{"compound": "AlNbO₄", "space_group": "P2/c", "system": "T = 300 K", "method": "r2SCAN meta-GGA", "frequency below which heat is carried (50%) [cm-1]": 100, "frequency below which heat is carried (90%) [cm-1]": 333}
{"compound": "FeHfRuSn", "space_group": "F-43m", "system": "T = 600 K", "method": "r2SCAN meta-GGA", "frequency below which heat is carried (50%) [cm-1]": 92, "frequency below which heat is carried (90%) [cm-1]": 166}
{"compound": "VB2O4", "space_group": "C2/c", "system": "at 600 K", "method": "r2SCAN+U", "frequency below which heat is carried (50%) [cm-1]": 147, "frequency below which heat is carried (90%) [cm-1]": 438}
{"compound": "YTiO3", "space_group": "Cc", "system": "at 300 K", "method": "r2SCAN+U", "frequency below which heat is carried (50%) [cm-1]": 61, "frequency below which heat is carried (90%) [cm-1]": 152}
{"compound": "Cr₅CsS₈", "space_group": "C2/m", "system": "T = 600 K", "method": "r2SCAN meta-GGA", "frequency below which heat is carried (50%) [cm-1]": 91, "frequency below which heat is carried (90%) [cm-1]": 192}
{"compound": "Cd₂MgSe₃", "space_group": "Imm2", "system": "T = 300 K", "method": "r2SCAN+rVV10", "frequency below which heat is carried (50%) [cm-1]": 28, "frequency below which heat is carried (90%) [cm-1]": 69}
{"compound": "MgMoO₆Ra₂", "space_group": "Fm-3m", "system": "T = 300 K", "method": "r2SCAN meta-GGA", "frequency below which heat is carried (50%) [cm-1]": 60, "frequency below which heat is carried (90%) [cm-1]": 235}
{"compound": "BaFMgSb", "space_group": "P4/nmm", "system": "T = 600 K", "method": "r2SCAN+rVV10", "frequency below which heat is carried (50%) [cm-1]": 48, "frequency below which heat is carried (90%) [cm-1]": 117}
{"compound": "CuO₇P₂Pb", "space_group": "P2₁/c", "system": "T = 600 K", "method": "r2SCAN meta-GGA", "frequency below which heat is carried (50%) [cm-1]": 40, "frequency below which heat is carried (90%) [cm-1]": 333}
{"compound": "InSe", "space_group": "Pnnm", "system": "at 300 K", "method": "r2SCAN+rVV10", "frequency below which heat is carried (50%) [cm-1]": 32, "frequency below which heat is carried (90%) [cm-1]": 77}
{"compound": "β-OsP₄", "system": "T = 600 K", "method": "r2SCAN meta-GGA", "frequency below which heat is carried (50%) [cm-1]": 74, "frequency below which heat is carried (90%) [cm-1]": 137}
{"compound": "Mg2BN2Cl", "space_group": "Pbca", "system": "at 300 K", "method": "r2SCAN meta-GGA", "frequency below which heat is carried (50%) [cm-1]": 54, "frequency below which heat is carried (90%) [cm-1]": 294}
{"compound": "Ga₂MgTe₄", "space_group": "P-42m", "system": "T = 600 K", "method": "r2SCAN+rVV10", "frequency below which heat is carried (50%) [cm-1]": 35, "frequency below which heat is carried (90%) [cm-1]": 77}
{"compound": "NaAlMo2O8", "space_group": "C2/c", "system": "at 300 K", "method": "r2SCAN meta-GGA", "frequency below which heat is carried (50%) [cm-1]": 68, "frequency below which heat is carried (90%) [cm-1]": 338}
{"compound": "BaO₁₀Sc₂Si₃", "space_group": "P2₁/m", "system": "T = 300 K", "method": "r2SCAN meta-GGA", "frequency below which heat is carried (50%) [cm-1]": 57, "frequency below which heat is carried (90%) [cm-1]": 256}
{"compound": "HfP2Se6", "space_group": "R3", "system": "at 300 K", "method": "r2SCAN+rVV10", "frequency below which heat is carried (50%) [cm-1]": 30, "frequency below which heat is carried (90%) [cm-1]": 57}
{"compound": "Li₂O₂", "space_group": "P-62m", "system": "T = 300 K", "method": "r2SCAN meta-GGA", "frequency below which heat is carried (50%) [cm-1]": 149, "frequency below which heat is carried (90%) [cm-1]": 284}
{"compound": "FO₃V₂", "space_group": "Cmcm", "system": "T = 600 K", "method": "r2SCAN+U", "frequency below which heat is carried (50%) [cm-1]": 107, "frequency below which heat is carried (90%) [cm-1]": 311}
{"compound": "CoMg₁₄MnO₁₆", "space_group": "P4/mmm", "system": "T = 300 K", "method": "r2SCAN+U", "frequency below which heat is carried (50%) [cm-1]": 93, "frequency below which heat is carried (90%) [cm-1]": 313}
{"compound": "MgSe₄SnZn", "space_group": "I-4", "system": "T = 600 K", "method": "r2SCAN+rVV10", "frequency below which heat is carried (50%) [cm-1]": 34, "frequency below which heat is carried (90%) [cm-1]": 70}
{"compound": "Ca₂Se₆Tl₃U", "space_group": "C2/m", "system": "T = 300 K", "method": "r2SCAN+rVV10", "frequency below which heat is carried (50%) [cm-1]": 22, "frequency below which heat is carried (90%) [cm-1]": 98}
{"compound": "Ca2SnO4", "space_group": "Pbam", "system": "at 300 K", "method": "r2SCAN meta-GGA", "frequency below which heat is carried (50%) [cm-1]": 84, "frequency below which heat is carried (90%) [cm-1]": 245}
{"compound": "F₂NbS₂", "space_group": "P-1", "system": "T = 600 K", "method": "r2SCAN+rVV10", "frequency below which heat is carried (50%) [cm-1]": 58, "frequency below which heat is carried (90%) [cm-1]": 134}
{"compound": "DyO₈RbS₂", "space_group": "Pnna", "system": "T = 300 K", "method": "r2SCAN meta-GGA", "frequency below which heat is carried (50%) [cm-1]": 48, "frequency below which heat is carried (90%) [cm-1]": 129}
{"compound": "As₂CoO₆", "space_group": "P-31m", "system": "T = 300 K", "method": "r2SCAN+U", "frequency below which heat is carried (50%) [cm-1]": 105, "frequency below which heat is carried (90%) [cm-1]": 284}
{"compound": "O₄SbSc", "space_group": "P2₁/c", "system": "T = 600 K", "method": "r2SCAN meta-GGA", "frequency below which heat is carried (50%) [cm-1]": 94, "frequency below which heat is carried (90%) [cm-1]": 251}
{"compound": "S₂TlTm", "space_group": "R-3m", "system": "T = 300 K", "method": "r2SCAN+rVV10", "frequency below which heat is carried (50%) [cm-1]": 66, "frequency below which heat is carried (90%) [cm-1]": 130}
{"compound": "BaBi₂Mg₂", "space_group": "P-3m1", "system": "T = 300 K", "method": "r2SCAN+rVV10", "frequency below which heat is carried (50%) [cm-1]": 50, "frequency below which heat is carried (90%) [cm-1]": 74}
{"compound": "monoclinic GaTe", "space_group": "C2/m", "system": "at 300 K", "method": "r2SCAN+rVV10", "frequency below which heat is carried (50%) [cm-1]": 34, "frequency below which heat is carried (90%) [cm-1]": 74}
{"compound": "α′-CoFe", "system": "T = 300 K", "method": "r2SCAN meta-GGA", "frequency below which heat is carried (50%) [cm-1]": 190, "frequency below which heat is carried (90%) [cm-1]": 248}
{"compound": "Nb₂NiS₄Se₂", "space_group": "C2/m", "system": "T = 600 K", "method": "r2SCAN+rVV10", "frequency below which heat is carried (50%) [cm-1]": 55, "frequency below which heat is carried (90%) [cm-1]": 163}
{"compound": "MnFeTi(PO4)3", "space_group": "R3c", "system": "at 600 K", "method": "r2SCAN+U", "frequency below which heat is carried (50%) [cm-1]": 58, "frequency below which heat is carried (90%) [cm-1]": 300}